First-principles data

Within DFT (r2SCAN), La2Ir2In3 (space group C2/m, no. 12) is found to have a unit cell volume of 329.0 Å³, a number of atoms in the cell of 14 and a volume per atom of 23.50 Å³. BaB2HfO6 (space group R-3) was studied in DFT-PBEsol, where its volume of the conventional unit cell (hexagonal axes, Z = 3) equals 386.1 Å³ and its volume per atom equals 12.87 Å³. Within DFT (LDA), ordered Si0.5Sn0.5 (space group P-6m2, no. 187) is found to have a cell volume (4 atoms) of 106.1 Å³. Within HISS, BaCuInSi2 (space group I-4m2) is found to have a unit cell volume of 215.4 Å³ and a number of formula units Z of 2. Within HSE12s, V2CuCS2 (space group P3m1, no. 156) is found to have a cell volume of 75.02 Å³ and a number of formula units Z of 1. nickel carbonate (space group R-3c, no. 167) was studied in DFT (r2SCAN), where its volume of the unit cell (hexagonal axes) equals 267.5 Å³ and its number of atoms in the cell equals 30. germanium disulfide (space group P21, no. 4) was studied in rev-vdW-DF2, where its cell volume V (Z = 4) equals 294.6 Å³ and its volume per atom equals 24.55 Å³. Sn3Cu2Ag (space group R-3c, no. 167) was studied in r2SCAN+SOC, where its conventional cell volume (hexagonal axes, Z = 6) equals 724.8 Å³ and its volume per atom equals 20.13 Å³. Zn5S2Se3 (space group I-4m2, no. 119) was studied in DFT-PBEsol, where its cell volume V equals 421.0 Å³ and its number of formula units Z equals 2. KPd3O6 (space group C2/m) was studied in HSE06+D3, where its conventional cell volume equals 299.0 Å³ and its number of formula units Z equals 2. PbBi6Te10 (space group R-3m, no. 166) was studied in HSE06+D3, where its cell volume V (hexagonal axes) equals 1651 Å³ and its number of formula units Z equals 3. cubic boron arsenide was studied in hybrid DFT (HSE06), where its unit-cell volume (Z = 4) equals 108.6 Å³ and its volume per atom equals 13.58 Å³.